Calculated properties

## Nb3CrAl2C2 in P3m1, neutral Al-on-Nb antisite (site 3 of 3), 32-atom cell, from the pure elements
PET-MAD-S 1.6 (machine-learned potential) results
formation energy: 1.55 eV

## monoclinic Ti2Se3 (titanium selenide) in P2_1/m, no. 11, neutral selenium vacancy (V(Se)) (3-fold site), in the selenium-rich limit, using a cell of 30 atoms
mBEEF results
remark: doubtful: it includes the strain energy of another functional's geometry
formation energy: 3.05 eV

## tetragonal Ru-Pt-Pd compound RuPt14Pd in P4/mmm, no. 123, neutral ruthenium on the platinum site (Ru(Pt)) (site 2 of 5), 32 atoms per supercell, pure elements as reference
PET-MAD-S 1.6 (machine-learned potential) results
formation energy: 0.49 eV

## orthorhombic La2GeS5 in Pbam, no. 55, neutral germanium vacancy (V(Ge)), 32 atoms per supercell, pure elements as reference
r²SCAN-L results
remark: doubtful: it includes the strain energy of another functional's geometry
formation energy: 2.47 eV